Within PBEsol, HgWF₆ (mercury tungsten fluoride) [R3̄] is found to have a unit cell volume (hexagonal axes, Z = 3) of 572.6 Å³.
MgZn₂O₃ (magnesium zinc oxide) [Immm] was studied in MACE-MPA-0 (machine-learned potential), where its cell volume equals 120.0 Å³ and its number of formula units Z equals 2.
SrAs₂O₆ [P3̄1m] was studied in PBEsol, where its conventional cell volume equals 112.2 Å³ and its number of atoms in the cell equals 9.
Within r²SCAN, CaB₂C₂ [I4/mcm] is found to have a conventional cell volume (20 atoms) of 211.2 Å³ and a volume per atom of 10.56 Å³.
EuGa₂H₈ (europium gallium hydride) [I4̄] was studied in HSE06, where its unit cell volume (22 atoms) equals 290.0 Å³ and its volume per atom equals 13.18 Å³.
Within r²SCAN+U, Cs2Co2O5 [P321] is found to have a cell volume of 214.7 Å³ and a number of formula units Z of 1.
Ti₂CoAuP₂ (titanium cobalt gold phosphide) [Pmn2₁] was studied in PBE, where its unit cell volume (12 atoms) equals 171.0 Å³.
Within r²SCAN, Sc₄NbV₃Si₄ (scandium niobium vanadium silicide) [I4̄2m] is found to have a cell volume of 410.0 Å³, a number of formula units Z of 2 and a volume per atom of 17.09 Å³.
sphalerite zinc telluride was studied in PET-OMat-S+D3(BJ) (machine-learned potential), where its unit-cell volume equals 225.6 Å³ and its number of atoms in the cell equals 8.
La₂YSe (lanthanum yttrium selenide) [P4/nmm] was studied in r²SCAN, where its unit-cell volume (Z = 2) equals 263.7 Å³ and its volume per atom equals 32.96 Å³.
Within HSEsol, clathrate-I Ba₄Au₃Ge₂₀ is found to have a unit cell volume (54 atoms) of 1237 Å³.
CsGaSb₂ (cesium gallium antimonide) [C2/c] was studied in r²SCAN+rVV10, where its unit cell volume equals 559.7 Å³ and its number of atoms in the cell equals 16.
HfMo₂SiC₄ [P3m1] was studied in PBEsol, where its unit cell volume equals 100.4 Å³ and its number of atoms in the cell equals 8.
Within PBEsol, Mg3Y [Pm-3m] is found to have a unit cell volume (Z = 1) of 99.11 Å³.
Within PBEsol, RuOsTe₂Se₂ [C2] is found to have a cell volume V (Z = 4) of 490.9 Å³.
Within PBE, Fe₅Mn₃ intermetallic [Cmmm] (remark: doubtful) is found to have a unit cell volume (Z = 2) of 181.8 Å³.
Within r²SCAN+U, LaAc3Fe4O12 [R32] is found to have a cell volume V (hexagonal axes) of 754.2 Å³ and a number of atoms in the cell of 60.
Within LDA, ZrIrGa₅ intermetallic [P4/mmm] is found to have a volume of the unit cell of 114.8 Å³ and a number of atoms in the cell of 7.
Within r²SCAN+rVV10, RbRuOF₄ [P2₁/m] is found to have a unit cell volume (Z = 2) of 210.8 Å³.
Within r²SCAN+rVV10, Th2Ni2I [P63/mmc] is found to have a cell volume V (Z = 2) of 251.7 Å³.
Within PBEsol, Rb2CdZnF6 [Fm-3m] is found to have a unit cell volume of 618.1 Å³ and a number of atoms in the cell of 40.
Within LDA, MgSiN2 [P3m1] is found to have a volume of the conventional unit cell of 42.44 Å³ and a number of formula units Z of 1.
Within MACE-MPA-0 (machine-learned potential), Tl2TeI6 [Fm-3m] is found to have a unit cell volume (Z = 4) of 1611 Å³.
Ca₄HfP₂Se₃ [R3̄m] was studied in r²SCAN+rVV10, where its unit-cell volume (hexagonal axes) equals 705.6 Å³ and its number of atoms in the cell equals 30.